Calculated properties

Formula  Space group  Method  Result
NaNiFeF6  P-31c  r2SCAN+U  abs(C_Q) for Ni 1.12 MHz; highest-frequency Ni NQR line 0.560 MHz; V_zz(Fe) 1.90 ×10²¹ V/m²; asymmetry parameter of the electric field gradient at Fe 0.00; V_zz(F) -6.64 ×10²¹ V/m²; asymmetry parameter of the electric field gradient at F 0.54
SbF5  C2/c  DFT-HSE06  electronic dielectric constant 2.13; index of refraction 1.46; birefringence δ 0.035; R (below E_g) 0.035; electronic polarizability α_e 5.24 Å³ per formula unit